Simulation summary

NpNBr [R-3m, No. 166]; r²SCAN+rVV10; magnetic moment: 0.00 μB/formula unit
GdRu<sub>2</sub>Ge<sub>2</sub> [I4/mmm, No. 139]; PBEsol (remark: doubtful); magnetic moment: 7.07 μB/formula unit
CuBe3AlO5 [R3m]; PBEsol; magnetic moment: 0.00 μB/formula unit
CoScZrO<sub>5</sub> [P4mm, No. 99]; r²SCAN+U; magnetic moment: 0.00 μB/formula unit
Na<sub>2</sub>Cd(SO<sub>4</sub>)<sub>2</sub> [C2/c, No. 15]; r²SCAN+rVV10; magnetic moment: 0.00 μB/formula unit
FePd<sub>8</sub>CuNi [Cm, No. 8]; r²SCAN+rVV10 (remark: another spin order may be lower); magnetic moment: 6.84 μB/formula unit
V<sub>2</sub>F<sub>7</sub> [P2<sub>1</sub>, No. 4]; r²SCAN+U; magnetic moment: 0.00 μB/formula unit
NaInPb [P4/nmm, No. 129]; r²SCAN; magnetic moment: 0.00 μB/formula unit
BiPd<sub>2</sub>Te<sub>3</sub> [P-3m1, No. 164]; r²SCAN+rVV10; magnetic moment: 0.00 μB/formula unit
Tl<sub>2</sub>Pb<sub>2</sub>Cu<sub>2</sub>GeSiO<sub>8</sub> [P2<sub>1</sub>, No. 4]; r²SCAN+U; magnetic moment: 0.00 μB/formula unit
ZrTiC2 [R-3m]; r²SCAN; magnetic moment: 0.00 μB/formula unit
BaYFe2O5 [Pmma]; r²SCAN+U; magnetic moment: 0.00 μB/formula unit
TiNi [P31m, No. 157]; r²SCAN; magnetic moment: 0.4 μB/formula unit
Co<sub>3</sub>PdNi<sub>2</sub> [P3m1, No. 156]; r²SCAN (remark: another spin order may be lower); magnetic moment: 7.39 μB/formula unit
Sc<sub>5</sub>Pd<sub>4</sub>Si<sub>6</sub> [Immm, No. 71]; r²SCAN; magnetic moment: 0.00 μB/formula unit
Hf<sub>2</sub>VPd<sub>2</sub> [I4/mmm, No. 139]; LDA (remark: another spin order may be lower); magnetic moment: 2.42 μB/formula unit
Cs2Pb2O3 [I213]; r²SCAN+rVV10; magnetic moment: 0.00 μB/formula unit
BaMg<sub>2</sub>NiH<sub>8</sub> [P-3m1, No. 164]; PBEsol; magnetic moment: 0.00 μB/formula unit
In<sub>4</sub>Sn [P3m1, No. 156]; PBEsol; magnetic moment: 0.00 μB/formula unit
BaCrCoP<sub>2</sub> [I-4m2, No. 119]; r²SCAN (remark: the magnetic order is undecided); magnetic moment: 1.09 μB/formula unit
RuNb<sub>2</sub>Cr<sub>2</sub>N<sub>5</sub> [Imm2, No. 44]; HSE06 (remark: another spin order may be lower); magnetic moment: 4.45 μB/formula unit
CoMn<sub>3</sub>B<sub>2</sub> [Fmm2, No. 42]; r²SCAN-L (remark: another spin order may be lower); magnetic moment: 6.29 μB/formula unit
Sc<sub>3</sub>Hf<sub>3</sub>MnTeSe [P-6, No. 174]; SCAN+rVV10 (remark: another spin order may be lower); magnetic moment: 2.12 μB/formula unit
NiAs2O4 [P42/mbc]; r²SCAN; magnetic moment: 0.00 μB/formula unit